BiSbSe₃ in R3m, no. 160, Pb-on-Sb substitution (Pb_Sb), 1-in-7 replacement | SCAN (remark: doubtful: it includes the strain energy of another functional's geometry) | ΔE_sub: -0.28 eV
ZrS in P4/nmm | DFT (PBEsol) | ΔH_f: -1.63 eV atom⁻¹
radium manganese oxide (RaMn₃O₆) in Cmcm, no. 63 | r2SCAN meta-GGA | theoretical E_g^dir: 0.93 eV
RbIO3 in I-43m | r2SCAN meta-GGA (remark: no self-trapped carrier was found) | self-trapping energy for holes: 0.00 eV
ordered MoSe₁.₅S₀.₅ in P3m1, no. 156 | HSE06 hybrid DFT | theoretical bandgap energy: 1.22 eV
Cs₂NaPO₄ in P2₁/m, no. 11, temperature: 300 | Boltzmann equation in r2SCAN | r2SCAN direction-averaged lattice thermal conductivity κ_L at 300 K: 1.01 W/(m·K)
titanium tin arsenide (Ti₂SnAs) in P6̄m2, no. 187 | r2SCAN meta-GGA | ΔH_f: -0.58 eV atom⁻¹
cesium rubidium fluoride (CsRb₂F₆) in Immm, no. 71 | PBE0 | V/N: 21.6 A^3/atom
cubic Ti₃Sb | RPBE | D(E) averaged from about 0.2 eV below to about 0.2 eV above E_F: 1.756 states/eV per atom
KNiO2 in C2/m, start: r²SCAN | G₀W₀@r2SCAN | E_g (G0W0/r2SCAN): 1.50 eV | minimum spin-conserving direct band gap (r2SCAN+G0W0): 1.65 eV | exchange splitting of the conduction band minimum from G0W0 on top of r2SCAN: 0.00 eV | VBM spin splitting from G0W0 with an r2SCAN starting point: 0.00 eV
FeNiBe2 in I4/mmm | r2SCAN meta-GGA | calculated density: 5.98 g/cm3 | decomposition energy ΔE_d (compound minus competing phases): 118 meV/atom | atomization energy per atom: 4.43 eV atom⁻¹ | density of states at the Fermi energy: 0.27 per eV per atom
AgNiF3 in R-3c | r2SCAN meta-GGA | max. atomic moment: 1.69 μB | J_s: 0.00 T | FM stabilisation energy against the most favourable competing order: -84.8 meV per magnetic atom
ScBC in P6₃/mmc, no. 194 | r2SCAN meta-GGA | resistivity ρ at 300 K: 6.5 uOhm cm
CuBr₂ (cupric bromide) in Pbca, no. 61 | r2SCAN+rVV10 | largest altermagnetic splitting between spin-up and spin-down bands: 0.13 eV | mean altermagnetic spin-splitting energy ⟨ΔE⟩: 0.027 eV | E(lowest non-altermagnetic order) − E(lowest altermagnetic order): 0.2 meV per magnetic atom
double perovskite Cs₂BiInCl₆ | HSEsol | V/N: 35.7 A^3/atom
WMoCSi in P3m1, no. 156 | MACE-MPA-0 (machine-learned potential) | lowest optical phonon frequency at Γ (imaginary shown as negative): 101.8 cm-1